Compound	Symmetry	Theory	Volume of the conventional unit cell (16 atoms) [Å³]	Volume per atom [Å³]
RhGaBr6	No. 5	r2SCAN+D3(BJ)	430.6	26.91